Calculated properties

Calculations on TiSi3C4 in P3m1, No. 156 (under 7.5 GPa pressure) with PBEsol+DMFT yield a largest long-lived d-shell local moment in the paramagnetic state of 0.021 Bohr magnetons and a largest instantaneous d-shell moment m_inst of 1.474 Bohr magnetons.
With PBEsol+DMFT, we obtain for a neutral O vacancy (site 3 of 4) in CaCuW2O8 (calcium copper tungsten oxide) in P-1, No. 2 (supercell size: 36 atoms) a largest long-lived d-shell local moment in the paramagnetic state of 0.866 Bohr magnetons and a largest instantaneous d-shell moment m_inst of 0.956 Bohr magnetons.
Calculations on HfRu2Sb2 (hafnium ruthenium antimonide) in I4/mmm, No. 139 with PBEsol+DMFT yield a largest long-lived d-shell local moment in the paramagnetic state of 0.048 Bohr magnetons, a largest instantaneous d-shell moment m_inst of 1.411 Bohr magnetons and a quasi-particle mass in units of the bare band mass of 1.082.
Calculations on the Nb-Cu-Co compound NbCuCo4 in F-43m, No. 216 with PBEsol+DMFT yield a largest long-lived d-shell local moment in the paramagnetic state of 0.450 Bohr magnetons, a largest instantaneous d-shell moment m_inst of 1.759 Bohr magnetons and a quasi-particle mass in units of the bare band mass of 1.743.
Calculations on OsRuFe2P4 (osmium ruthenium iron phosphide) in Pm, No. 6 with PBEsol+DMFT yield a largest long-lived d-shell local moment in the paramagnetic state of 0.269 Bohr magnetons, a largest instantaneous d-shell moment m_inst of 1.632 Bohr magnetons and a quasi-particle mass in units of the bare band mass of 1.349.
Calculations on ScTi2In3 in Cmmm with PBEsol+DMFT yield a largest long-lived d-shell local moment in the paramagnetic state of 0.669 Bohr magnetons, a largest instantaneous d-shell moment m_inst of 1.750 Bohr magnetons and a quasi-particle mass in units of the bare band mass of 1.577.
With PBEsol+DMFT, we obtain for WTiO4 (tungsten titanium oxide) in Pmc21, No. 26 a largest long-lived d-shell local moment in the paramagnetic state of 0.041 Bohr magnetons and a largest instantaneous d-shell moment m_inst of 1.175 Bohr magnetons.
Calculations on LaMnSbO6 in P312, No. 149 (under 9 GPa pressure) with PBEsol+DMFT yield a largest long-lived d-shell local moment in the paramagnetic state of 2.939 Bohr magnetons and a largest instantaneous d-shell moment m_inst of 3.141 Bohr magnetons.